First-principles data

Q: What does GGA-PBE give for ZrTiGe2 (R-3m, no. 166)?
A: The conventional cell volume (hexagonal axes) is 228.2 Å³ and the number of formula units Z is 3.

Task: estimate the GGA-PBE result for Heusler Rh2ZrSn (Fm-3m, no. 225).
Answer: conventional cell volume (Z = 4) 278.2 Å³

Q: What does BLYP+U give for CoIr3Sb4Te4 (R3, no. 146)?
A: The conventional cell volume (hexagonal axes) is 866.2 Å³, the number of formula units Z is 3 and the volume per atom is 24.06 Å³.

Q: What does r²SCAN+U give for NiCo2O4 (Imma)?
A: The conventional cell volume is 270.2 Å³ and the number of formula units Z is 4.

Q: What does GGA-PBEsol give for Zr4Nb4Mo (I4/mmm, no. 139)?
A: The conventional cell volume (Z = 2) is 343.6 Å³.

Task: estimate the r2SCAN meta-GGA result for CaFe3C (Pm-3m, no. 221).
Answer: conventional cell volume (5 atoms) 67.00 Å³

Task: estimate the r2SCAN meta-GGA result for Na2OsBr6 (Fm-3m, no. 225).
Answer: conventional cell volume 1058 Å³ and number of atoms in the cell 36

Task: estimate the r²SCAN+rVV10 result for InSiHSe4 (P21).
Answer: conventional cell volume (14 atoms) 340.9 Å³